orthorhombic CuFeCoSn2 [#51] by vdW-DF2 → calculated Eg 0.00 eV
tetragonal AuCuAl2Se4 [#82] by DFT (PBEsol) → calculated Eg 0.53 eV
ZnAlSiN3 [I-42d] by DD-RSH-CAM with spin-orbit coupling → calculated Eg 5.25 eV
rhombohedral Cs3CI2 [#167] by hybrid DFT (HSE06) → calculated Eg 3.23 eV
tetragonal KSr2Nb3O10 [#123] by r2SCAN+D3(BJ)-ATM → calculated Eg 2.00 eV
tetragonal CuScOTe [#129] by hybrid DFT (HSE06) → calculated Eg 1.25 eV
monoclinic Rb3CePr2S6 [#12] by hybrid DFT (HSE06) (remark: 4f levels left out) → calculated Eg 2.89 eV
rhombohedral Tl2HgNpBr6 [#146] by r2SCAN+rVV10 → calculated Eg 1.36 eV